First-principles data

According to optPBE-vdW, CaTiCu2Ge (I-4m2) has a unit cell volume (Z = 2) of 181.0 Å³ and a volume per atom of 18.10 Å³.

At the PET-OMAD-S (machine-learned potential) level, rock-salt GeSe (Fm-3m) shows a volume of the conventional unit cell of 172.0 Å³ and a number of atoms in the cell of 8.

At the PBEsol level, InAlN2 (P3m1) shows a unit cell volume of 51.66 Å³ and a number of formula units Z of 1.

At the PBEsol level, monoclinic CaGa2N3PSi (Cm) shows a volume of the conventional unit cell (Z = 2) of 219.8 Å³.